DFT results

CoF₂·2H₂O (space group C2/m) by r2SCAN+rVV10 => net moment 0.00 μB/formula unit
Ti3TaC4 (space group Pm-3m) by DFT-r2SCAN => magnetic moment 0.00 μB/formula unit
MgIr₂Zn₅ (space group P4/mmm) by DFT-r2SCAN => total spin moment per formula unit 0.00 μB
NaLi₃Ge₂ (space group Pnma) by DFT-r2SCAN => net magnetic moment per formula unit 0.00 μB
Fe₂CoPt₃Ni₂ (space group Fmm2) by DFT-PBE (remark: another spin order may be lower) => magnetic moment per formula unit 9.58 μB
MnTh₂N₃ (space group Immm) by DFT-r2SCAN => net magnetic moment 0.00 μB/formula unit
Zr₇TiNi₈BAs₇ (space group Pm) by DFT-PBEsol => net moment 0.00 μB/formula unit
YZnAsO (space group P4/nmm) by DFT-HSE06 => net magnetic moment 0.00 μB per formula unit
Gd2V2O7 (space group Fd-3m) by DFT-r2SCAN => total spin moment per formula unit 9.00 μB
Na₄CuO₂I₂ (space group Ibam) by DFT-r2SCAN => total spin moment 0.00 μB/formula unit
CuV2O6 (space group P21/c) by r2SCAN+U => total magnetic moment 0.00 μB per formula unit
MnO2 (space group P63/m) by r2SCAN+U => magnetic moment 0.00 μB/formula unit
Ce₂Ni₂In (space group P4/mbm) by DFT-r2SCAN => magnetic moment 0.00 μB per formula unit
TlSe-type InGaSe2 (space group I4/mcm) by r2SCAN+rVV10 => total magnetic moment 0.00 μB/formula unit
Mn6IrNiN2 (space group Fm-3m) by PBE+rVV10L (remark: another spin order may be lower) => total spin moment 17.45 μB/formula unit
RbCuHfS₃ (space group Cmcm) by DFT-r2SCAN => magnetic moment per formula unit 0.00 μB
Sc₃CoIn₂ (space group P4/mmm) by LDA+SOC => magnetic moment per formula unit 0.24 μB
Co₃RhSi₂ (space group Pmn2₁) by DFT-r2SCAN (remark: the magnetic order is undecided) => net moment 1.24 μB per formula unit
In₂Ga₄O₉ (space group C2/m) by DFT-r2SCAN => magnetic moment per formula unit 0.00 μB
Ag3SbSe2S2 (space group C2) by r2SCAN+rVV10 => net magnetic moment 0.00 μB/formula unit
HIO (space group Pnma) by r2SCAN+D4 => net moment 0.00 μB per formula unit
Zr₃Ni₆Si₂ (space group Im-3m) by DFT-r2SCAN (remark: the magnetic order is undecided) => total spin moment per formula unit 0.90 μB
V₅Au₇ (space group C2/m) by BEEF-vdW (remark: another spin order may be lower) => magnetic moment 4.74 μB/formula unit
YHfZr2N4 (space group Cmmm) by DFT-r2SCAN => magnetic moment 0.00 μB per formula unit